Formula, Symmetry, Functional, Strain ε of the best symmetry-retaining coincidence lattice with Fe(001) [%], Minimal coincident interface area (MCIA) with Fe(001) at 2% tolerance [Å²], Lattice mismatch strain with Fe(001) for the best simple match that retains symmetry [%], Lattice mismatch strain with Fe(001) at the best simple match [%]
Ca2Sm2MgMn4As4O4, I4/mmm, r2SCAN meta-GGA, 0.9, 16, 0.9, 0.9